YScIn2N4 [P4/mmm]
functional: MS-PBEl
cell volume V (Z = 1): 105.3 Å³

CaCoTi(AsO4)3 [R3c]
functional: r2SCAN+U
unit cell volume (hexagonal axes): 1516 Å³
number of formula units Z: 6

ThIrPd2 [P4/mmm]
functional: DFT (r2SCAN)
unit-cell volume: 72.40 Å³
number of atoms in the cell: 4
volume per atom: 18.10 Å³

Na2NpTiS4 [P2/m]
functional: DFT (r2SCAN)
unit cell volume (Z = 1): 168.6 Å³
volume per atom: 21.07 Å³

LiAgHgSnS3Te [Cc]
functional: DFT-PBEsol
unit cell volume: 802.6 Å³
number of atoms in the cell: 32

1T-ZrS2 [P-3m1]
functional: DFT-PBE
volume of the conventional unit cell: 79.59 Å³
number of atoms in the cell: 3

HgMgSe2 [P3m1]
functional: DFT-PBEsol
cell volume: 220.2 Å³
number of atoms in the cell: 8

SnZr3O8 [Amm2]
functional: DFT-PBEsol
unit-cell volume (Z = 2): 269.7 Å³
volume per atom: 11.24 Å³

α-titanium [P6_3/mmc]
functional: DFT (r2SCAN)
unit cell volume (2 atoms): 34.60 Å³

YGaCO [R-3m]
functional: DFT-PBEsol
unit cell volume (hexagonal axes): 322.5 Å³
number of formula units Z: 6

Sr2BiTaO6 [P2_1/c]
functional: DFT-PBEsol
unit-cell volume: 292.9 Å³
number of atoms in the cell: 20

Li2SnN2 [P-3m1]
functional: PW91
unit cell volume (Z = 1): 53.16 Å³
volume per atom: 10.63 Å³

YTi3Al8 [R3m]
functional: DFT (LDA)
cell volume (hexagonal axes, 36 atoms): 589.6 Å³
volume per atom: 16.38 Å³

Ti3Fe5P4 [Pm]
functional: DFT (r2SCAN)
unit cell volume: 146.0 Å³
number of formula units Z: 1

Hf3Nb3CN5 [P4mm]
functional: DFT-PBEsol
volume of the conventional unit cell: 132.8 Å³
number of atoms in the cell: 12

TiTaCN [P4/mmm]
functional: DFT (LDA)
volume of the conventional unit cell: 39.88 Å³
number of atoms in the cell: 4

PtNi2Si4 [R-3m]
functional: hybrid DFT (HSE06)
unit-cell volume (hexagonal axes): 283.2 Å³
number of atoms in the cell: 21
volume per atom: 13.48 Å³

TlBi2 [Cmmm]
functional: DFT (r2SCAN)
unit cell volume (Z = 2): 191.9 Å³

In6NBr3 [Fm-3m]
functional: PET-OMat-S (machine-learned potential)
conventional cell volume (40 atoms): 1442 Å³

Mo2Pb3Sb [Fmm2]
functional: DFT (LDA)
unit cell volume (24 atoms): 518.8 Å³

Sb4TeSe3Br4 [P3m1]
functional: MACE-MPA-0+D3(BJ) (machine-learned potential)
volume of the unit cell: 377.9 Å³
number of atoms in the cell: 12
volume per atom: 31.49 Å³

alpha-cobaltous iodide
functional: revTPSS
remark: it relaxed far from the starting structure
unit cell volume (3 atoms): 115.5 Å³

BaBi2Sb [P4/mmm]
functional: r2SCAN+rVV10
volume of the conventional unit cell: 129.5 Å³
number of atoms in the cell: 4

cubic barium sulphate
functional: MACE-MPA-0 (machine-learned potential)
volume of the unit cell: 402.0 Å³
number of atoms in the cell: 24
volume per atom: 16.75 Å³

BaAuZn3 [I4mm]
functional: DFT (r2SCAN)
unit cell volume (10 atoms): 221.7 Å³

ScZr2O5Br [P2_1/m]
functional: HSE06+D3
unit-cell volume: 247.9 Å³
number of atoms in the cell: 18

Na2CuFeF7 [Cc]
functional: r2SCAN+U
volume of the conventional unit cell (88 atoms): 1102 Å³

stannic sulfide (SnS2) [Fd-3m]
functional: DFT-PBEsol
cell volume V: 1110 Å³
number of formula units Z: 16

TiSiGe [Fdd2]
functional: DFT-PBEsol
unit cell volume (24 atoms): 352.0 Å³
volume per atom: 14.67 Å³

Ag3CuCl8 [R-3m]
functional: vdW-DF2
unit-cell volume (hexagonal axes, 36 atoms): 850.2 Å³

SrLa3V4O16 [P-4m2]
functional: DFT (r2SCAN)
unit cell volume: 368.4 Å³
number of atoms in the cell: 24

Re2Cr [P-3m1]
functional: MACE-MPA-0 (machine-learned potential)
cell volume (Z = 1): 42.71 Å³